Simulation summary

orthorhombic GeSc2Se2Te2 (Imm2, No. 44) by PBEsol → volume of the conventional unit cell (14 atoms) 354.6 Å³, volume per atom 25.33 Å³
Ta3W2Ru (P4/mmm) by TPSS → unit-cell volume (Z = 1) 98.49 Å³
orthorhombic KV2S3 (Cmcm, No. 63) by r²SCAN → cell volume V 512.9 Å³, number of formula units Z 4
hexagonal Th2RhSiP (P63/mmc, No. 194) by r²SCAN → conventional cell volume 228.5 Å³, number of formula units Z 2
orthorhombic RbBeAsO4 (Pna21, No. 33) by r²SCAN → cell volume V 403.5 Å³, number of atoms in the cell 28
Ga7AlAs8 (Cm) by PBE → conventional cell volume 765.8 Å³, number of atoms in the cell 32, volume per atom 23.93 Å³
trigonal TiSSe (P3m1, No. 156) by HSE06+D3(BJ) → unit cell volume (12 atoms) 234.0 Å³, volume per atom 19.50 Å³
trigonal InGaSSe (P3m1, No. 156) by MACE-MPA-0+D3(BJ) (machine-learned potential) → unit cell volume 207.0 Å³, number of atoms in the cell 8
monoclinic Cu2MgGeS2Se2 (C2, No. 5) by PBEsol → cell volume (Z = 2) 327.7 Å³, volume per atom 20.48 Å³
orthorhombic NbReSi4 (Cmmm, No. 65) by r²SCAN → unit cell volume (Z = 2) 163.3 Å³
trigonal In6N4PAs (P3m1, No. 156) by SevenNet-0 (machine-learned potential) → unit cell volume 234.2 Å³, number of atoms in the cell 12
InGa2Sb3 (P3m1) by PBEsol → volume of the unit cell (Z = 2) 367.1 Å³, volume per atom 30.59 Å³
inverse Heusler Fe2CoGa by BLYP → conventional cell volume (16 atoms) 197.3 Å³
orthorhombic AlGaP2 (Pmm2, No. 25) by PBEsol → volume of the conventional unit cell 244.2 Å³, number of formula units Z 3
hexagonal Mg4IrRhGe2 (P-6m2, No. 187) by MACE-MPA-0 (machine-learned potential) → unit cell volume 140.8 Å³, number of formula units Z 1
triclinic NbPtS2TeSe (P1, No. 1) by rev-vdW-DF2 → cell volume V (6 atoms) 130.5 Å³